orthorhombic Mg4AuSn intermetallic (space group Pnma) / r²SCAN / Au 5d PDOS at EF (states/eV/Au atom): 0.027 / Sn 5s PDOS at EF (states/eV/Sn atom): 0.035 / Sn 5p PDOS at EF (states/eV/Sn atom): 0.56
orthorhombic CrMnFeNi5 intermetallic (space group Immm) / PET-OMat-S (machine-learned potential) / vt (polycrystal): 3.307 km s⁻¹ / Debye temperature from elastic wave velocities: 487.9 K